DFT results

- Sc2S3 [Pbcn]: r²SCAN+rVV10 unit cell volume 407.0 Å³, number of atoms in the cell 20
- Bi<sub>2</sub>S<sub>3</sub> [No. 62]: r²SCAN+rVV10 unit-cell volume (Z = 4) 477.4 Å³
- Ag<sub>2</sub>ZnBr<sub>2</sub>Cl<sub>2</sub> [No. 5]: r²SCAN+rVV10 unit cell volume 362.5 Å³, number of atoms in the cell 14, volume per atom 25.89 Å³
- LiTlMgF<sub>6</sub> [No. 102]: r2SCAN unit cell volume 220.5 Å³, number of atoms in the cell 18
- Ti<sub>2</sub>IrCu [No. 63]: r2SCAN unit cell volume 233.3 Å³, number of atoms in the cell 16
- TiFe<sub>3</sub>Al<sub>2</sub> [No. 123]: EAM (force field) volume of the conventional unit cell (Z = 1) 82.51 Å³
- BSi<sub>2</sub>As [No. 122]: PBEsol unit cell volume (16 atoms) 257.8 Å³
- Y<sub>3</sub>AuNiCuAl<sub>3</sub> [No. 174]: r2SCAN unit cell volume 174.4 Å³, number of atoms in the cell 9, volume per atom 19.37 Å³
- Cr<sub>2</sub>Th<sub>3</sub>N<sub>6</sub> [No. 139]: r2SCAN unit cell volume (22 atoms) 289.5 Å³, volume per atom 13.16 Å³
- CaCd2O3 [P-3m1]: r2SCAN cell volume (Z = 1) 80.18 Å³
- Zn<sub>6</sub>In<sub>2</sub>N [No. 225]: HISS unit cell volume (Z = 4) 572.6 Å³
- InCuGa<sub>2</sub>O<sub>4</sub> [No. 187]: PBE+U unit cell volume (8 atoms) 98.62 Å³
- KBe<sub>4</sub>As<sub>3</sub> [No. 123]: HSE06 unit-cell volume (8 atoms) 138.9 Å³
- CaTiGa [No. 129]: r2SCAN unit cell volume 138.7 Å³, number of formula units Z 2
- Mn<sub>8</sub>Co<sub>13</sub>Ga<sub>2</sub>C<sub>6</sub> [No. 225]: PBE volume of the unit cell 1145 Å³, number of atoms in the cell 116
- Mg<sub>3</sub>STe<sub>2</sub> [No. 12]: PBEsol unit cell volume (Z = 4) 549.7 Å³, volume per atom 22.90 Å³
- Ga<sub>2</sub>BAs<sub>3</sub> [No. 119]: PBEsol+D3(BJ) unit cell volume (Z = 2) 229.6 Å³, volume per atom 19.13 Å³
- HfTi<sub>2</sub>In [No. 123]: LDA volume of the unit cell 71.45 Å³, number of formula units Z 1
- Cs2S3 [Cmc21]: LDA unit-cell volume (Z = 4) 609.0 Å³
- Li<sub>3</sub>AgIn<sub>2</sub>Cl<sub>6</sub> [No. 5]: r2SCAN conventional cell volume (24 atoms) 559.6 Å³
- GaAl<sub>3</sub>Sb<sub>4</sub> [No. 121]: LDA unit cell volume 451.6 Å³, number of formula units Z 2, volume per atom 28.22 Å³
- CaMgNi<sub>4</sub> [No. 216]: r2SCAN cell volume V 333.9 Å³, number of formula units Z 4
- AlSbO<sub>4</sub> [No. 113]: r2SCAN unit cell volume (12 atoms) 122.9 Å³, volume per atom 10.24 Å³
- Nb2Co2Cu [P4/mbm]: HSEsol unit-cell volume 134.1 Å³, number of atoms in the cell 10, volume per atom 13.41 Å³